DFT results

LaTiVN4 (No. 14) was studied in r²SCAN, where its cell volume V (Z = 4) equals 397.9 Å³.
Within r²SCAN, alpha-CTa2 (P-3m1) is found to have a unit cell volume (3 atoms) of 41.47 Å³.